| crystal | symmetry | theory | remark | result |
|---|---|---|---|---|
| CsPdSe2Tl | Imm2, no. 44 | DFT-r2SCAN | - | unit cell volume 309.1 Å³; number of atoms in the cell 10 |
| KGeP | P3m1 | PET-MAD-S 1.6+D3(BJ) (machine-learned potential) | - | volume of the unit cell (Z = 1) 73.70 Å³; volume per atom 24.57 Å³ |
| AlFeLa2O6 | I4/m, no. 87 | DFT-r2SCAN | not the ground state | volume of the conventional unit cell 230.4 Å³; number of formula units Z 2 |
| N2TaW | Pmn2_1, no. 31 | DFT-PBEsol | - | cell volume (8 atoms) 97.31 Å³ |
| MoPZr | P-62m, no. 189 | DFT-r2SCAN | - | cell volume (Z = 3) 143.6 Å³ |
| IrV2 | I4/mmm, no. 139 | DFT-PBEsol | - | unit cell volume (Z = 2) 79.09 Å³; volume per atom 13.18 Å³ |
| Pd5In6 | P4/mmm | DFT-PBE | - | unit-cell volume 212.1 Å³; number of atoms in the cell 11 |
| K2SiAs2 | Ibam | MACE-MPA-0+D3(BJ) (machine-learned potential) | - | conventional cell volume (20 atoms) 571.0 Å³; volume per atom 28.55 Å³ |
| Cd2HfO4 | Cmmm, no. 65 | DFT-PBEsol | - | unit-cell volume (Z = 2) 190.7 Å³ |
| F6LiNaW | C2/c, no. 15 | r2SCAN+U | - | unit cell volume (36 atoms) 462.2 Å³ |
| BaF8Na2Th | C2, no. 5 | DFT-r2SCAN | - | volume of the conventional unit cell (Z = 2) 390.2 Å³ |
| C40Si39Ti | Pm, no. 6 | DFT-r2SCAN | - | unit-cell volume 832.0 Å³; number of formula units Z 1; volume per atom 10.40 Å³ |
| Cu2SiS2Te | Imm2 | DFT-PBEsol | - | unit cell volume 235.3 Å³; number of formula units Z 2; volume per atom 19.60 Å³ |
| Ba4MgTe5 | I4/mmm, no. 139 | PET-OMat-S (machine-learned potential) | - | conventional cell volume (Z = 2) 833.1 Å³ |
| PtRhSc2 | P4/mmm, no. 123 | DFT-PBEsol | - | unit cell volume 66.96 Å³; number of atoms in the cell 4 |
| In2BAlN4 | I-4 | PBEsol+D3 | - | cell volume V 177.9 Å³; number of atoms in the cell 16 |
| In2YScN4 | P3m1 | PET-OMat-S (machine-learned potential) | - | unit cell volume (8 atoms) 129.9 Å³ |
| Ca(OH)Br (calcium hydroxide bromide) | P6_3mc, no. 186 | rev-vdW-DF2 | - | volume of the unit cell 137.4 Å³; number of formula units Z 2; volume per atom 17.18 Å³ |
| Be2MgS4Zn | P-42m, no. 111 | r2SCAN+D3(BJ)-ATM | - | conventional cell volume 139.1 Å³; number of formula units Z 1; volume per atom 17.38 Å³ |
| cubic Laves phase CaPd2 | - | DFT-PBE | - | unit cell volume 462.5 Å³; number of atoms in the cell 24; volume per atom 19.27 Å³ |
| LaCoGe3 | I4mm | MS-B86bl | - | volume of the conventional unit cell 183.4 Å³; number of formula units Z 2; volume per atom 18.34 Å³ |
| In2Pd | Fm-3m, no. 225 | PET-OMAD-S (machine-learned potential) | - | conventional cell volume (Z = 4) 257.2 Å³ |
| Al3BN3P | P3m1, no. 156 | DFT-r2SCAN | - | volume of the conventional unit cell (Z = 1) 87.41 Å³ |
| In3GaN3Sb | Pm | DFT-HSE06 | - | unit-cell volume 153.2 Å³; number of atoms in the cell 8 |